Calculated properties

PET-OMat-S (machine-learned potential) predicts that ZnCr2Se4 (Fd-3m) has a unit cell volume of 1189 Å³, a number of formula units Z of 8 and a volume per atom of 21.23 Å³. PBEsol gives tetragonal tungsten digermanide (I4/mmm, No. 139) a unit cell volume (Z = 2) of 89.57 Å³. r2SCAN gives cubic RbVN2 (Fd-3m, No. 227) a unit cell volume (Z = 8) of 562.1 Å³ and a volume per atom of 17.56 Å³. N12 predicts that tetragonal LaPtIrGe2 (I-4m2, No. 119) has a unit cell volume (10 atoms) of 182.5 Å³ and a volume per atom of 18.25 Å³. HSE06 gives orthorhombic Zn2PH2F3 (Pmmn, No. 59) a unit cell volume (16 atoms) of 241.9 Å³. PBEsol gives trigonal RuCu3Ni2 (P3m1, No. 156) a unit cell volume (6 atoms) of 69.23 Å³. r2SCAN predicts that trigonal CaBiSbO6 (P312, No. 149) has a unit cell volume of 126.6 Å³ and a number of atoms in the cell of 9. r2SCAN+U gives cubic CdNpF6 (Fm-3m, No. 225) a unit cell volume of 677.1 Å³ and a number of formula units Z of 4. r2SCAN gives tetragonal Ta3Ag2 (I4/mmm, No. 139) a unit cell volume of 175.8 Å³ and a number of atoms in the cell of 10. PET-OMat-S (machine-learned potential) predicts that Ga2InAs2Sb (Cm) has a unit cell volume (Z = 2) of 332.1 Å³. r2SCAN predicts that Hf2CuRh (P4/mmm) has a unit cell volume of 67.83 Å³, a number of atoms in the cell of 4 and a volume per atom of 16.96 Å³. PBEsol+U+D3(BJ) predicts that trigonal K2Li4UO6 (P-3m1, No. 164) has a unit cell volume of 167.2 Å³, a number of formula units Z of 1 and a volume per atom of 12.86 Å³.